Calculated properties

Crystal  Symmetry  Method  Result
rhombohedral Cu₄SnP₁₀  R3m, #160  DFT-r2SCAN  number of electrons in occupied 3d states per Cu atom 9.7; occupied Cu 3d band centre relative to the VBM -2.82 eV; number of electrons in occupied 5s states per Sn atom 1.7; occupied Sn 5s band centre relative to the VBM -6.62 eV; number of electrons in occupied 5p states per Sn atom 2.3; occupied Sn 5p band centre relative to the VBM -3.24 eV
Mn3PtO8  R-3m  r²SCAN+U+rVV10  number of electrons in occupied 3d states per Mn atom 4.8; occupied Mn 3d band centre relative to the VBM -4.40 eV; number of electrons in occupied 5d states per Pt atom 7.6; occupied Pt 5d band centre relative to the VBM -3.70 eV; number of electrons in occupied 2p states per O atom 4.8; occupied O 2p band centre relative to the VBM -3.59 eV
LaMgCd2  Fm-3m  DFT-r2SCAN  number of electrons in occupied 5d states per La atom 3.3; normalized first moment of the occupied La 5d projected density of states about EF -1.87 eV; number of electrons in occupied 4f states per La atom 0.2; normalized first moment of the occupied La 4f projected density of states about EF -1.08 eV; number of electrons in occupied 4d states per Cd atom 9.9; normalized first moment of the occupied Cd 4d projected density of states about EF -9.18 eV
cubic Pr₂₁Fe₈C₁₂Bi₇  Fm3̄m, #225  DFT-r2SCAN  number of electrons in occupied 5d states per Pr atom 2.1; normalized first moment of the occupied Pr 5d projected density of states about EF -2.17 eV; number of electrons in occupied 3d states per Fe atom 6.6; normalized first moment of the occupied Fe 3d projected density of states about EF -2.74 eV; number of electrons in occupied 2p states per C atom 3.2; normalized first moment of the occupied C 2p projected density of states about EF -3.10 eV
MoRh3Ga2  P4/mmm  DFT-r2SCAN  number of electrons in occupied 4p states per Ga atom 2.1; normalized first moment of the occupied Ga 4p projected density of states about EF -4.80 eV
monoclinic Na₂SrThTe₄  P2/m, #10  r²SCAN+rVV10  number of electrons in occupied 6d states per Th atom 2.4; number of electrons in occupied 5f states per Th atom 0.6; occupied Th 5f band centre relative to the VBM -0.86 eV; number of electrons in occupied 5s states per Te atom 1.8; occupied Te 5s band centre relative to the VBM -9.78 eV; number of electrons in occupied 5p states per Te atom 4.9
LiNb2Po4OCl10  P1  r²SCAN+rVV10  number of electrons in occupied 4d states per Nb atom 3.0; normalized first moment of the occupied Nb 4d projected density of states about EF -5.10 eV; number of electrons in occupied 6p states per Po atom 3.6; normalized first moment of the occupied Po 6p projected density of states about EF -2.76 eV; number of electrons in occupied 2p states per O atom 4.7; normalized first moment of the occupied O 2p projected density of states about EF -5.64 eV
tetragonal Ca₂CuAu₃Ga₄  P4̄m2, #115  DFT-r2SCAN  number of electrons in occupied 3d states per Cu atom 9.7; normalized first moment of the occupied Cu 3d projected density of states about EF -3.10 eV; number of electrons in occupied 5d states per Au atom 9.6; normalized first moment of the occupied Au 5d projected density of states about EF -5.34 eV; number of electrons in occupied 4s states per Ga atom 1.4; normalized first moment of the occupied Ga 4s projected density of states about EF -6.50 eV
Ta4CuGaC2  P-6m2  DFT-r2SCAN  number of electrons in occupied 4p states per Ga atom 2.2; normalized first moment of the occupied Ga 4p projected density of states about EF -3.65 eV; number of electrons in occupied 2p states per C atom 3.3; normalized first moment of the occupied C 2p projected density of states about EF -5.34 eV
orthorhombic Sc₂RuPtGa₄  Amm2, #38  DFT-r2SCAN  number of electrons in occupied 3d states per Sc atom 1.7; normalized first moment of the occupied Sc 3d projected density of states about EF -2.10 eV; number of electrons in occupied 4d states per Ru atom 7.5; normalized first moment of the occupied Ru 4d projected density of states about EF -2.02 eV; number of electrons in occupied 5d states per Pt atom 8.9; normalized first moment of the occupied Pt 5d projected density of states about EF -3.98 eV
monoclinic Ge₂P₂S₆  P2₁/c, #14  DFT-r2SCAN  number of electrons in occupied 4s states per Ge atom 1.9; occupied Ge 4s band centre relative to the VBM -6.05 eV; number of electrons in occupied 4p states per Ge atom 1.8; number of electrons in occupied 3p states per P atom 2.9; number of electrons in occupied 3p states per S atom 4.5; occupied S 3p band centre relative to the VBM -2.61 eV
Zr2TiAgN  P4/mmm  DFT-r2SCAN  number of electrons in occupied 2p states per N atom 4.1; normalized first moment of the occupied N 2p projected density of states about EF -5.07 eV
orthorhombic Nb₄Au  Fmmm, #69  DFT-r2SCAN  number of electrons in occupied 4d states per Nb atom 4.3; normalized first moment of the occupied Nb 4d projected density of states about EF -1.73 eV; number of electrons in occupied 5d states per Au atom 9.6; normalized first moment of the occupied Au 5d projected density of states about EF -5.18 eV
CaNi4Si6  I-42m  DFT-r2SCAN  number of electrons in occupied 3d states per Ni atom 8.9; normalized first moment of the occupied Ni 3d projected density of states about EF -3.26 eV; number of electrons in occupied 3p states per Si atom 2.9; normalized first moment of the occupied Si 3p projected density of states about EF -4.40 eV
monoclinic YSc₂ZrAs₄  P2/m, #10  DFT-r2SCAN  number of electrons in occupied 4d states per Y atom 2.1; number of electrons in occupied 3d states per Sc atom 1.8; normalized first moment of the occupied Sc 3d projected density of states about EF -2.91 eV; number of electrons in occupied 4d states per Zr atom 2.9; number of electrons in occupied 4s states per As atom 1.6; normalized first moment of the occupied As 4s projected density of states about EF -11.27 eV
orthorhombic Pt₄Zn₄Ga₃  Immm, #71  DFT-r2SCAN  number of electrons in occupied 4p states per Ga atom 2.5; normalized first moment of the occupied Ga 4p projected density of states about EF -4.76 eV
triclinic SbI₂F₆  P1̄, #2  r²SCAN+rVV10  number of electrons in occupied 5s states per Sb atom 0.6; occupied Sb 5s band centre relative to the VBM -9.33 eV; number of electrons in occupied 5p states per Sb atom 0.8; occupied Sb 5p band centre relative to the VBM -6.18 eV; number of electrons in occupied 5p states per I atom 4.4; occupied I 5p band centre relative to the VBM -2.52 eV
orthorhombic CaMg₂WN₄  Pmn2₁, #31  DFT-r2SCAN  number of electrons in occupied 5d states per W atom 3.5; occupied W 5d band centre relative to the VBM -3.23 eV; number of electrons in occupied 2p states per N atom 4.6; occupied N 2p band centre relative to the VBM -1.79 eV
Pd6GaAl  Cmmm  DFT-r2SCAN  number of electrons in occupied 4d states per Pd atom 9.3; normalized first moment of the occupied Pd 4d projected density of states about EF -2.77 eV; number of electrons in occupied 4s states per Ga atom 1.2; normalized first moment of the occupied Ga 4s projected density of states about EF -6.82 eV; number of electrons in occupied 4p states per Ga atom 2.0; normalized first moment of the occupied Ga 4p projected density of states about EF -3.85 eV
Sr4GeP4  P42/nmc  r²SCAN+rVV10  number of electrons in occupied 4s states per Ge atom 1.2; occupied Ge 4s band centre relative to the VBM -9.80 eV; number of electrons in occupied 4p states per Ge atom 2.6; number of electrons in occupied 3p states per P atom 4.5; occupied P 3p band centre relative to the VBM -1.54 eV
rhombohedral PbFe(BO₃)₂  R3̄, #148  r²SCAN+U  number of electrons in occupied 6s states per Pb atom 1.5; normalized first moment of the occupied Pb 6s projected density of states about EF -6.21 eV; number of electrons in occupied 6p states per Pb atom 0.9; normalized first moment of the occupied Pb 6p projected density of states about EF -4.58 eV; number of electrons in occupied 3d states per Fe atom 5.6; normalized first moment of the occupied Fe 3d projected density of states about EF -6.56 eV
tetragonal Ti₂ZnIn  P4/mmm, #123  DFT-r2SCAN  number of electrons in occupied 5p states per In atom 2.9; normalized first moment of the occupied In 5p projected density of states about EF -2.91 eV
YPd2Cu  I4/mmm  DFT-r2SCAN  number of electrons in occupied 4d states per Y atom 2.1; normalized first moment of the occupied Y 4d projected density of states about EF -2.91 eV; number of electrons in occupied 4d states per Pd atom 9.3; normalized first moment of the occupied Pd 4d projected density of states about EF -3.12 eV; number of electrons in occupied 3d states per Cu atom 9.8; normalized first moment of the occupied Cu 3d projected density of states about EF -2.66 eV
tetragonal BaScPt₂Al  I4̄m2, #119  DFT-r2SCAN  number of electrons in occupied 3p states per Al atom 2.3; normalized first moment of the occupied Al 3p projected density of states about EF -3.17 eV